Simulation summary

tetragonal Sn2Cs2Cl3Br3 (#115) | PBE+D3 | volume of the conventional unit cell: 376.1 Å³ | number of atoms in the cell: 10
hcp scandium | r²SCAN0 | conventional cell volume: 50.18 Å³ | number of atoms in the cell: 2
trigonal yttrium trifluoride (#165) | r2SCAN meta-GGA | unit-cell volume (Z = 6): 275.5 Å³
triclinic Na4Ge2Se5 (#2) | r²SCAN+rVV10 | unit-cell volume: 541.0 Å³ | number of atoms in the cell: 22
tetragonal WCrSb4 (#97) | OFR2 | unit cell volume: 245.5 Å³ | number of formula units Z: 2 | volume per atom: 20.46 Å³
PdInGaTe4 (I-4) | r²SCAN+rVV10 | unit cell volume: 429.5 Å³ | number of formula units Z: 2 | volume per atom: 30.68 Å³
hexagonal GeHfO4 (#186) | PET-MAD-S 1.6 (machine-learned potential) | cell volume V: 301.1 Å³ | number of atoms in the cell: 12 | volume per atom: 25.09 Å³
monoclinic FeNi (#12) | DFT (PBE) | unit cell volume: 90.86 Å³ | number of formula units Z: 4
TaPd5Cu2 (I4/mmm) | r2SCAN meta-GGA | cell volume V: 227.8 Å³ | number of formula units Z: 2
monoclinic NpSr2Tl3S6 (#12) | r²SCAN+rVV10 | unit cell volume: 662.6 Å³ | number of atoms in the cell: 24 | volume per atom: 27.61 Å³
hexagonal CuZnBa2P2 (#187) | vdW-DF-cx | cell volume (Z = 1): 139.9 Å³
cubic Rh2Sr (#227) | DFT (PBEsol) | volume of the conventional unit cell: 443.7 Å³ | number of atoms in the cell: 24 | volume per atom: 18.49 Å³
sillenite-type bismuth silicon oxide | revTPSS | unit-cell volume: 1029 Å³ | number of formula units Z: 2 | volume per atom: 15.59 Å³
orthorhombic LiKF2 (#63) | r2SCAN meta-GGA | unit cell volume: 217.6 Å³ | number of atoms in the cell: 16
rhombohedral InScO3 (#161) | SevenNet-l3i5 (machine-learned potential) | cell volume V (hexagonal axes): 378.1 Å³ | number of formula units Z: 6 | volume per atom: 12.60 Å³
tetragonal Pt3Ni2 (#83) | r2SCAN meta-GGA | volume of the conventional unit cell (Z = 2): 136.3 Å³